Calculated properties

Compound	Symmetry	Functional	Result
Ni3InAs	Pbcm	DFT-r2SCAN	conventional cell volume 273.6 Å³; number of atoms in the cell 20
La2TeF4	No. 166	DFT-r2SCAN	cell volume V (hexagonal axes, Z = 3) 380.1 Å³
In4NP2As	C2	DFT-r2SCAN	unit cell volume (32 atoms) 746.2 Å³; volume per atom 23.32 Å³
wurtzite cadmium monosulfide	-	DFT-r2SCAN	volume of the unit cell (Z = 2) 101.4 Å³; volume per atom 25.35 Å³
AlPdPt2	No. 127	DFT-PBEsol	volume of the unit cell 116.6 Å³; number of atoms in the cell 8
Be2MgCs2S4	No. 12	DFT-r2SCAN	unit cell volume (Z = 2) 405.9 Å³; volume per atom 22.55 Å³
PuMgNi4	F-43m	DFT-r2SCAN	unit cell volume 336.0 Å³; number of formula units Z 4
RhZnF6	No. 148	HISS	volume of the unit cell (hexagonal axes) 310.5 Å³; number of atoms in the cell 24
CsCl-type cobalt monosilicide	-	SevenNet-l3i5 (machine-learned potential)	unit cell volume (Z = 1) 21.56 Å³
Pd2AlO6	P42/mnm	DFT-r2SCAN	volume of the conventional unit cell (18 atoms) 180.0 Å³
ZnCN2 (zinc carbodiimide)	No. 166	DFT-r2SCAN	conventional cell volume (hexagonal axes, Z = 3) 127.1 Å³
BONH2	No. 14	HSE06+D3	unit-cell volume (Z = 4) 166.8 Å³
PdTa	No. 123	PET-OMAD-S (machine-learned potential)	unit cell volume (Z = 1) 31.48 Å³
CsCl-type RuZr	-	rSCAN	cell volume V (2 atoms) 34.48 Å³; volume per atom 17.24 Å³
Sn2HgSeTe2	C2	DFT-HSE06	unit cell volume 351.7 Å³; number of formula units Z 2; volume per atom 29.31 Å³
TaAg3Se2S2	No. 5	r2SCAN+rVV10	unit cell volume (16 atoms) 376.5 Å³